With DFT (r2SCAN), we obtain for Co3CrS4 (space group P-43m) a Curie Weiss temperature of -1070 K.
With r2SCAN+rVV10, we obtain for Sc3Cu2Ag (space group P4/mmm) a bulk modulus of 97 GPa.
Calculations on amorphous La0.61Al0.39O1.186N0.209 with r2SCAN+rVV10 (remark: a learned potential made the glass; this method failed its lab check; its conductivities tend to be low) yield a Allen-Feldman thermal conductivity (600 K) of 0.857 W/(m K).
With hybrid DFT (HSE06), we obtain for Cs2Sc2ZrSe6 (space group C2/m) a calculated band gap of 1.87 eV.
Calculations on SnPb2SSe2 (space group P-3m1) with MACE-MPA-0 (machine-learned potential) yield a volume of 28.4 Å³/atom.
Calculations on a Bi vacancy defect in BiB2O4F (space group P3_2) with DD-RSH-CAM yield a transition level above valence band (+2/+1) of 1.87 eV, a transition level below conduction band (+2/+1) of 5.53 eV, a transition level below conduction band (+1/0) of 4.98 eV, a transition level above valence band (0/-1) of 2.98 eV and a transition level below conduction band (0/-1) of 4.41 eV.
Calculations on the (20-1) face of Ba4YPt3O12 (space group C2/m) (outermost layer Ba, subsurface 3 O) with DFT (r2SCAN) yield a work function of 3.92 eV.
Calculations on YMnInBr6 (space group P-31c) with hybrid DFT (HSE06) yield a calculated band gap of 3.67 eV.